Calculated properties

1. WSeS (space group P3̄m1): r2SCAN+rVV10 shifted to the HSE06 gap refractive index at 589 nm (E ⊥ c) 4.65, n (E ∥ c, λ = 589 nm) 3.13
2. YRh₄Zn₈ (space group I4/mmm): r²SCAN CIE L* 74, a* coordinate in CIELAB color space 2, color parameter b* -1, C*_ab 2
3. YScAu2Si2 (space group P3m1): r²SCAN ε′(633 nm) 3.3, optical dielectric constant (imaginary part, 633 nm) 30
4. Dy(IO₃)₃·2H₂O (space group P1̄): HSE06 (remark: 4f levels left out) calculated electronic band gap 5.11 eV
5. SrNi2AsN (space group Cmcm): r²SCAN nearest-neighbour bond length d(Ni–N) 1.82 Å, nearest-neighbour bond length d(Ni–As) 2.43 Å, nearest-neighbour bond length d(Sr–N) 2.63 Å
6. ThMn₂Si₂ (space group I4/mmm): r²SCAN max. atomic moment 3.36 Bohr magnetons, magnetisation μ_0M 0.00 T, absolute DOS spin polarization at E_F 0.00 %, energy of the lowest non-ferromagnetic order relative to the ferromagnetic state -107 meV per magnetic atom; vs lab value: ordered moment = 1.75 μB (tetragonal, for Mn)
7. beta-TcCl₃: r2SCAN+rVV10 nearest-neighbour bond length d(Tc–Cl) 2.31 Å
8. O′3-type Na₃Co₂SbO₆: r2SCAN+U G 66.3 GPa, elastic modulus 166 GPa, negative ratio of transverse to axial strain 0.25, crystallographic density D_x 5.05 g/cm^3, inverse volume compressibility 111 GPa, universal anisotropy factor A_U 0.18
9. CuScTe2 (space group R3m): r2SCAN+rVV10 ΔH_f -0.92 eV per atom
10. Ca3InP3 (space group Pnma), at 300 K: r²SCAN 50% thermal conductivity accumulation frequency 47 cm-1, 90% thermal conductivity accumulation frequency 150 cm-1
11. c-BN, nearest-neighbor S_N–V_N pair: HSE06 (remark: S_N–v_N can rearrange into a lower defect; at or just beyond a band edge in HSE06) (+3/+2) triple donor level above the valence band -0.22 eV, (+3/+2) triple donor level below the conduction band 6.02 eV
12. Sr₂Cu₂HfSe₅ (space group C2/m), Co_Cu, 16.7% Co: HSE06 a 13.58 Å, lattice parameter b 4.035 Å, c 9.687 Å, average distance from the impurity site to the 4 nearest atoms 2.444 Å, relative variation of the volume per atom -0.060 %